Task: estimate the SOGGA result for Cd₃Pb₂S₃Se₂ (No. 160).
Answer: average electron effective mass 0.21 mₑ

Task: estimate the r2SCAN+rVV10 result for FrI₅K₄ (No. 71).
Answer: average electron effective mass 0.35 mₑ

Q: What does SCAN+rVV10 give for AsLaPd (No. 216)?
A: The average electron effective mass is 0.45 mₑ.

Task: estimate the r2SCAN+U result for Ba8CoNb6O24 (P-3m1).
Answer: average electron effective mass 1.70 mₑ

Task: estimate the r2SCAN meta-GGA result for Ga5P3Te2S (Pmm2).
Answer: average electron effective mass 0.21 mₑ

Task: estimate the r2SCAN+rVV10 result for C₁₃H₁₆O₃Si (No. 9).
Answer: average electron effective mass 22.00 mₑ

Task: estimate the r2SCAN+rVV10 result for Ca3LaBi3 (P213).
Answer: average electron effective mass 2.30 mₑ

Task: estimate the r2SCAN meta-GGA result for GaIrLiV (No. 216).
Answer: average electron effective mass 0.64 mₑ

Q: What does r2SCAN meta-GGA give for Sr2CuF6 (Pba2)?
A: The average electron effective mass is 48.00 mₑ.

Q: What does HSE06 hybrid DFT give for CdGe₂O₆Sn (No. 146)?
A: The average electron effective mass is 0.87 mₑ.

Q: What does HISS give for S₁₀Sn₄Zr (No. 12) (remark: doubtful)?
A: The average electron effective mass is 1.28 mₑ.

Task: estimate the HSE06 hybrid DFT result for indium arsenate (No. 63).
Answer: average electron effective mass 0.31 mₑ

Q: What does r2SCAN meta-GGA give for AlAuS₂ (No. 15)?
A: The average electron effective mass is 0.29 mₑ.

Task: estimate the DFT-LDA result for Cd4Br3Cl5 (Pm).
Answer: average electron effective mass 0.27 mₑ

Task: estimate the DFT (PBEsol) result for In2SiO5 (Pnma) (on the lattice of Y2SiO5).
Answer: average electron effective mass 0.27 mₑ

Task: estimate the r2SCAN+rVV10 result for C₈H₆Cl₄CuN₄ (No. 14).
Answer: average electron effective mass 11.00 mₑ